DFT results

Within r²SCAN, LaRhSi2 (space group Cmcm) is found to have a superconducting Tc (mu* = 0.10) of 5.8 K and a superconducting Tc (mu* = 0.16) of 3.0 K.

TlCu2ZrCl8 (space group P-1) was studied in r2SCAN+rVV10, where its me* at 11° from b equals 5.3 m_e, its electron effective mass me* at 18° to [101̄] equals 9.8 m_e and its electron effective mass me* at 17° to [11̄1] equals 20 m_e.

Within r2SCAN+rVV10, Ca₂Ga₂O₂Se₃ (space group P3̄m1) (T = 300 K) is found to have a phonon frequency at 50% of cumulative κ_lat (grain size 100 nm) of 75 cm-1 and a phonon frequency at 90% of cumulative κ_lat (grain size 100 nm) of 177 cm-1.

amorphous Sn52Zn28Ge20 oxide was studied in r²SCAN (remark: a learned potential made the glass), where its low-frequency dielectric constant equals 13.009.

Within r²SCAN, Pd₃Au₂Sn₈ (space group Cmmm) is found to have a L* value of 86, an a* coordinate in CIELAB color space of 1, a b* value of 9 and a CIE 1976 a,b chroma of 9.

Sc₂NiAs (space group Amm2) (ε_biax = -1% in the (001) plane) was studied in r²SCAN, where its lowest ω_opt(Γ) (< 0 if imaginary) equals 135.5 cm-1.

Cs₄Br₃Cl (space group Cmmm) was studied in r2SCAN+SOC, where its SOC-induced valence-band spin splitting equals 0.00 meV, its α (VB spin splitting) equals 0.00 eV Å, its CB spin splitting equals 0.00 meV and its spin-splitting strength α in the conduction band equals 0.00 eV Å.

Within r²SCAN, RhIrGa₄ (space group I4₁/amd) is found to have a volume of 16.8 Å³ per atom.

Within r²SCAN, Rh₆PtGa (space group C2/m) is found to have a theoretical Eg^SOC of 0.00 eV.

Ba₅Au₂O₈ (space group I4/mmm) was studied in r²SCAN, where its per-axis rms displacement of Ba atoms from equilibrium at 298 K equals 0.102 Å, its per-axis rms displacement of Au atoms from equilibrium at 298 K equals 0.075 Å and its per-axis rms displacement of O atoms from equilibrium at 298 K equals 0.096 Å.

HfCuSi2 (space group P4/nmm) (compare: mixture) was studied in GGA-PBEsol, where its PBEsol equilibrium volume equals 14.79 Å³ per atom and its PBEsol formation enthalpy ΔHf at 0 K equals -0.552 eV atom⁻¹.

Within r²SCAN, Eu3Pd2 (space group R-3) is found to have a bulk resistivity times mean free path along the axis where the product is largest of 38.4 ×10⁻¹⁶ Ω m² and a current spin polarization of -30 %.

Within r2SCAN+rVV10 shifted to the HSE06 gap, KNb2Cl11 (space group P-1) is found to have a n (λ = 589 nm, E at 51° to c) of 2.11, a refractive index at 589 nm for light polarized at 43° to a of 2.18 and a n (λ = 589 nm, E at 40° to c) of 2.22.

Within r2SCAN+rVV10, NaPaCl₅ (space group C2/c) is found to have a shortest Pa–Cl bond length of 2.59 Å and a shortest Na–Cl bond length of 2.74 Å.

The (011̄2) facet of NaSr₃SbO₆ (space group R3̄c) (terminated by half a plane of NaSr, with O beneath, from the bulk band edges) was studied in r²SCAN, where its surface electron affinity χ equals -0.56 eV.

The (110) surface of YNi4Al8 (space group I4/mmm) (ending in half a plane of YNi2 over 2 Al) was studied in r²SCAN, where its surface energy γ equals 2.09 J m⁻².

Within r2SCAN+rVV10 with HSE06 band edges, a Se-on-Te antisite defect in Y₂TeSe₂ (space group Immm) is found to have a no. of unpaired e⁻ (charge +1) of 1 and a no. of unpaired e⁻ (charge 0) of 0.00.

YAu₂Ga₃ (space group C2/m) was studied in r²SCAN, where its bulk resistivity times mean free path along the axis where the product is largest equals 29.4 ×10⁻¹⁶ Ω m².

LaMnZr₂N₄ (space group Cmcm) was studied in r²SCAN, where its unscreened plasma frequency equals 2.12 eV, its Fermi-surface rms average of vF equals 3.02 ×10⁵ m/s, its interconnect figure of merit ρλ equals 37.1 ×10⁻¹⁶ Ω m², its smallest intraband plasma frequency equals 1.46 eV, its largest principal plasma frequency equals 3.00 eV and its figure of merit ρλ along the optimal transport axis equals 21.9 ×10⁻¹⁶ Ω m².

Within r²SCAN, VZn₆ (space group Fm3̄m) is found to have a modulus of rigidity (G) of 42.6 GPa, a tensile modulus of 110 GPa, a negative ratio of transverse to axial strain of 0.30, a mass per unit volume of 6.76 g/cm3, a K of 90.8 GPa and an elastic anisotropy (universal index) of 1.0.

Cs₂CdGeTe₄ (space group Fddd) (temperature: 300) was studied in Boltzmann equation in r2SCAN+rVV10, where its r²SCAN+rVV10 κl,avg at T = 300 K equals 0.37 W/(m·K), its minimum principal component of κph(300 K) from the BTE at the r²SCAN level equals 0.28 W/(m·K), its κL anisotropy (max/min) at 300 K from the r²SCAN phonon BTE equals 1.88, its average relative linewidth ⟨Γ/ω⟩ at 300 K from the r2SCAN phonon Boltzmann equation equals 4.55 % and its fractional contribution of intermode tunnelling to κph at T = 300 K from the phonon Boltzmann equation in r2SCAN equals 24.79 %.

Within r²SCAN, the (011) facet of Co₆Ge₂B (space group Amm2) (Co-terminated, with Ge beneath) is found to have a surface energy γ of 1.51 J m⁻².

Within r²SCAN, HgP₂ (space group Pna2₁) is found to have a k²_max (thickness-shear mode) of 0.1 %, a maximum e31,f of 0.24 C/m2 and a maximum piezoelectric energy-harvesting figure of merit (FOM) of 0.5 GPa.

Within r²SCAN, the (100) facet of In₅Sn₆ (space group C2/m) (t_film = 9.1 Å) is found to have a surface energy γ of 0.44 J m⁻².